Calculated properties

Crystal	Symmetry	Case	Method	Remark	Result
orthorhombic K3H2F	Immm, no. 71	-	r2SCAN	-	lowest optical-branch frequency at the BZ center (negative for an imaginary mode) 95.80 cm^-1; direction-averaged optical dielectric constant 2.352; static refractive index n(0) averaged over directions 1.534
A15 SnMo3	Pm-3n, no. 223	Ir at the Sn position (Ir_Sn), 1/8 substitution	vdW-DF3-opt1	doubtful: it includes the strain energy of another functional's geometry	energy of substitution -0.43 eV